First-principles data

Li3UO4 [I4/mmm, No. 139]; r²SCAN+U; m_e* (∥ ab) 1.8 m_0
Sr2AgZnN [P21/m, No. 11]; r²SCAN; color coordinate L* 64; a* value -1; CIE 1976 b* coordinate 0.00; C* 1
NH4CdCl3-type RbSnI3; r²SCAN+rVV10 shifted to the HSE06 gap; computed blueshift of the absorption onset from the bandgap 0.13 eV; energy at which direct absorption first reaches 10 per micrometre 3.39 eV; absorption coefficient at 589 nm from direct transitions 0.00 per μm; ideal PCE at 0.5 μm absorber thickness (direct transitions only) 8.2 %
cubic CaSiO3 perovskite [Pm-3m, No. 221]; r²SCAN shifted to the HSE06 gap; energy at which direct absorption first reaches 10 per micrometre 8.11 eV; absorption coefficient at 589 nm from direct transitions 0.00 per μm; ideal PCE at 0.5 μm absorber thickness (direct transitions only) 0.0 %
YMnCoGe2 [F222, No. 22]; LAK; electronic density of states near the Fermi level (within about 0.4 eV) 0.439 states/eV per atom; degree of spin polarisation around E_F -24.31 %; largest single-site spin moment (m_max) 3.637 μB
Ba3Ca2Si2N6 [C2/c, No. 15], temperature: 300, mass of: Ba, mass: 40.1; Boltzmann equation in the hybrid HSE06, with Ba's mass set to 40.1; HSE06 Boltzmann-transport mean phonon thermal conductivity at 300 K with mass substitution on one element 3.57 W/(m K); phonon thermal conductivity κ_ph in the best heat-conducting direction at 300 K from HSE06 Boltzmann transport, with the mass of one atomic species altered 4.47 W/(m K); lowest directional κ_L at 300 K from the HSE06 phonon Boltzmann transport equation with one element's mass modified 3.08 W/(m K); HSE06 BTE anisotropy factor of κ_lat (max/min over directions) at T = 300 K with the mass of one atomic species changed 1.45; average κ_L without isotope scattering at 300 K (HSE06 BTE, one element's mass modified) 3.59 W/(m K); phonon ⟨Γ/ω⟩ at 300 K (HSE06, BTE, modified mass for one element) 1.66 %
Ba4BiAsO [Cmcm]; r²SCAN+rVV10; electron effective mass m_e* along the a direction 0.20 m_0; electron m* (∥ c) 0.20 m_0; electron effective mass along the b axis 0.89 m_0
C10H10Cl4N2Pt [C2/m, No. 12]; r²SCAN+rVV10; computed bandgap 1.00 eV
Er2CoSi2 [C2/m, No. 12]; r²SCAN; N_5d(E_F) of Er in states/(eV·Er atom) 0.49; N_3d(E_F) of Co in states/(eV·Co atom) 0.55; N_3p(E_F) of Si in states/(eV·Si atom) 0.15
Rh2SnSi [Pmmn, No. 59]; r²SCAN, for the best-conducting or the mean polarisation (remark: above a zero of ε1 at 0.94 eV that is too damped to count); lowest plasmon energy (best-conducting or mean polarization) 18.84 eV
MgInF6 [Fm-3m, No. 225]; r²SCAN; T_Curie 100 K; T_ord (mean field) 142 K; T_CW 142 K; width of the magnon spectrum 648 meV
Hf3SnSe7Te [P3m1], +2.4% biaxial strain in the (0001) plane, other dimensions held; HSE; computed bandgap 0.00 eV
CaAl4S7 [Pmn21, No. 31]; r²SCAN; Pugh's ratio B/G 1.23; longitudinal speed of sound 4.61 km/s; transverse wave speed c_T 2.88 km/s; mean sound velocity v_m 3.17 km/s; Debye temperature 328 K; lower limit of lattice thermal conductivity 0.69 W/(m K)
RhIrO4 [Cmmm, No. 65]; HSE; maximum absolute site-projected moment within Ir spheres 0.56 μB; maximum absolute site-projected moment within O spheres 0.16 μB
Rb2K2SeS [Pmn21, No. 31]; GGA-PBEsol; hole eff. mass (directional harmonic avg.) 1.518 m_0; G_VRH 9.41 GPa; Hill-averaged Young's modulus 24.20 GPa; highest Γ-point phonon frequency of the simulation cell 184.7 cm^-1; mixing energy relative to RbKS and RbKSe in the Pnma structure 3.001 meV/atom; VRH Poisson's ratio 0.285
LuAgSn [P63mc, No. 186]; r²SCAN; electronic density of states at the Fermi level N(E_F) 0.13 per eV per atom
V14WRu [Cmmm]; r²SCAN; avg. Bader vol. (V) 12.5 Å3; avg. Bader vol. (W) 19.8 Å3; avg. Bader vol. (Ru) 19.8 Å3
TcCl4 [Pbca]; r²SCAN+rVV10; T_CW -30 K [measured: Curie-Weiss temperature -57 K (crude Curie-Weiss fit to three higher-temperature points, magnetic susceptibility)]
CaAgSi2 [Cmcm, No. 63]; r²SCAN (remark: the crystal is unstable); reaction exothermicity with solid nickel 3.16 eV per Ni atom
Sn4As3Se [I4/mmm, No. 139]; r²SCAN; density ρ 6.59 g/cc; energy above the lowest-energy combination of other phases 51 meV/atom; cohesive energy 3.14 eV atom⁻¹; electronic DOS g(E_F) 0.33 per eV per atom
CsBaSb [P4/nmm, No. 129]; LDA (remark: doubtful); hole eff. mass (directional harmonic avg.) 0.975 m_0
Pt(111) grown on Nb3Ge(110), coincidence cell 2; r²SCAN+rVV10; work of separation per unit area 6.17 J/m²; shortest interatomic distance across the interface 2.55 Å; work function of Pt minus that of Nb3Ge 2.09 eV
Fe13Si3 [Amm2, No. 38]; r²SCAN; elastic shear modulus 70.3 GPa; Young's modulus E 186 GPa; ν 0.32; density ρ 7.27 g/cc; B 175 GPa; universal elastic anisotropy index 1.4
CsBiMgI6 [P312]; r²SCAN shifted to the HSE06 gap with spin–orbit coupling; RI at 589 nm (polarization ⊥ c) 2.48; index of refraction along c at a wavelength of 589 nm 2.30
AlZrZn2 [P4/mmm, No. 123]; SOGGA; frequency of the lowest Γ-point optical mode (negative values denote imaginary frequencies) 133.9 cm^-1
Ag2PbPuCl8 [P-1, No. 2]; r²SCAN+rVV10; unsigned on-site spin magnetic moment (Pu, w/ SOC) 3.81 μB; total spin magnetization with SOC 3.85 μB per formula unit
CdPtGeO5 [C2/c, No. 15]; r²SCAN with HSE06 band edges; Fermi-level limit for hole doping measured upward from the top of the valence band -1.34 eV; n-type doping limit below the CBM 0.84 eV
C7H5FN2S [P21/c]; r²SCAN+rVV10; shortest H–N bond length 1.01 Å; shortest C–H bond length 1.08 Å; shortest C–N bond length 1.30 Å; shortest C–F bond length 1.35 Å; smallest carbon–carbon separation d_min 1.38 Å; shortest C–S bond length 1.74 Å
Cd2As3I [C2/c, No. 15], holes; HSE06 with spin–orbit coupling; peak relaxation-time-normalized power factor at 300 K with S at least 100 μV K⁻¹ in absolute value 11 ×10¹⁰ W/(m K² s)
Ca2La3 [R-3m]; r²SCAN; C11 45.9 GPa; C12 13.2 GPa; C13 5.5 GPa; C33 47.2 GPa; C44 9.5 GPa; C14 -5.5 GPa
AgCoF4 [Cmmm]; r²SCAN+U; V/N 13.8 Å3/atom
TiAuGa [F-43m, No. 216]; HSE; electronic contribution to the dielectric constant 20.5; refractive index n 4.53; birefringence Δn 0.000; normal-incidence reflectance below the band gap 0.407; α_el 11.4 Å³ per formula unit